{"formula": "amorphous Ti-Bi-O (cation ratio Ti:Bi = 60:40)", "xc": "r2SCAN+rVV10", "remark": "a learned potential made the glass; this method failed its lab check; its conductivities tend to be low", "thermal conductivity at 300 K from Allen-Feldman theory [W/m-K]": 0.802, "300 K thermal diffusivity [mm²/s]": 0.340}
{"formula": "amorphous Hf-Y-Al-O (cation ratio Hf:Y:Al = 55:36:9)", "xc": "r2SCAN+rVV10", "remark": "a learned potential made the glass; this method failed its lab check; its conductivities tend to be low", "thermal conductivity at 300 K from Allen-Feldman theory [W/m-K]": 0.843, "300 K thermal diffusivity [mm²/s]": 0.341}
{"formula": "amorphous Nb-Ti-O (cation ratio Nb:Ti = 63:37)", "xc": "r2SCAN+rVV10", "remark": "a learned potential made the glass; this method failed its lab check; its conductivities tend to be low", "thermal conductivity at 300 K from Allen-Feldman theory [W/m-K]": 0.913, "300 K thermal diffusivity [mm²/s]": 0.396}
{"formula": "amorphous As29In17Se54", "xc": "r2SCAN+rVV10", "remark": "a learned potential made the glass; this method failed its lab check; its conductivities tend to be low", "thermal conductivity at 300 K from Allen-Feldman theory [W/m-K]": 0.166, "300 K thermal diffusivity [mm²/s]": 0.118}
{"formula": "amorphous tellurium-selenium (79 at.% Te and 21 at.% Se)", "xc": "r2SCAN+rVV10", "remark": "a learned potential made the glass; this method failed its lab check; its conductivities tend to be low", "thermal conductivity at 300 K from Allen-Feldman theory [W/m-K]": 0.149, "300 K thermal diffusivity [mm²/s]": 0.128}
{"formula": "amorphous As27Sb23Se50", "xc": "r2SCAN+rVV10", "remark": "a learned potential made the glass; this method failed its lab check; its conductivities tend to be low", "thermal conductivity at 300 K from Allen-Feldman theory [W/m-K]": 0.162, "300 K thermal diffusivity [mm²/s]": 0.119}
{"formula": "amorphous arsenic-tellurium-selenium (50 at.% As, 42 at.% Te and 8 at.% Se)", "xc": "r2SCAN+rVV10", "remark": "a learned potential made the glass; this method failed its lab check; its conductivities tend to be low", "thermal conductivity at 300 K from Allen-Feldman theory [W/m-K]": 0.135, "300 K thermal diffusivity [mm²/s]": 0.105}
{"formula": "amorphous antimony-tellurium-sulfur (24 at.% Sb, 26 at.% Te and 50 at.% S)", "xc": "r2SCAN+rVV10", "remark": "a learned potential made the glass; this method failed its lab check; its conductivities tend to be low", "thermal conductivity at 300 K from Allen-Feldman theory [W/m-K]": 0.172, "300 K thermal diffusivity [mm²/s]": 0.129}
{"formula": "amorphous Al57Si36Mg7 oxide", "xc": "r2SCAN+rVV10", "remark": "a learned potential made the glass; this method failed its lab check; its conductivities tend to be low", "thermal conductivity at 300 K from Allen-Feldman theory [W/m-K]": 1.15, "300 K thermal diffusivity [mm²/s]": 0.528}
{"formula": "amorphous GeTe3", "xc": "r2SCAN+rVV10", "remark": "a learned potential made the glass; this method failed its lab check; its conductivities tend to be low", "thermal conductivity at 300 K from Allen-Feldman theory [W/m-K]": 0.128, "300 K thermal diffusivity [mm²/s]": 0.110}
{"formula": "amorphous Si91Sr9 oxynitride with 67% N", "xc": "r2SCAN+rVV10", "remark": "a learned potential made the glass; this method failed its lab check; its conductivities tend to be low", "thermal conductivity at 300 K from Allen-Feldman theory [W/m-K]": 1.07, "300 K thermal diffusivity [mm²/s]": 0.541}
{"formula": "amorphous In-Zn-Zr-O (cation ratio In:Zn:Zr = 55:24:21)", "xc": "r2SCAN+rVV10", "remark": "a learned potential made the glass; this method failed its lab check; its conductivities tend to be low", "thermal conductivity at 300 K from Allen-Feldman theory [W/m-K]": 0.835, "300 K thermal diffusivity [mm²/s]": 0.332}